According to HSE06, SnGeSSe [Pm] has a mean electron effective mass of 0.29 m_e.

According to LDA, HgTl2PbBr4 [C2/m] has a mean electron effective mass of 0.32 m_e.

According to r²SCAN, Na2AgPtO4 [P2/m] has a mean electron effective mass of 4.40 m_e.

At the PBEsol level, AlAsO4 [Cmcm] shows a mean electron effective mass of 0.39 m_e.

According to PBEsol, Fr2CuAgS3O [Cm] has a mean electron effective mass of 0.87 m_e.

According to r2SCAN+rVV10, MgZn2Br6·6H2O [Immm] has a mean electron effective mass of 0.40 m_e.

According to r2SCAN+rVV10, KNaGa2I4 [P2/m] has a mean electron effective mass of 0.46 m_e.

According to r²SCAN, CaPb2F6 [Immm] has a mean electron effective mass of 0.74 m_e.

According to r2SCAN+U, Mn2FeReO6 [P21/c] has a mean electron effective mass of 2.50 m_e.

At the r²SCAN level, LiLa4AgO8 [Cmmm] shows a mean electron effective mass of 1.20 m_e.

At the r²SCAN level, RaReF6 [R-3m] shows a mean electron effective mass of 15.00 m_e.

According to r2SCAN+rVV10, NaMgScCl6 [P-31c] has a mean electron effective mass of 17.00 m_e.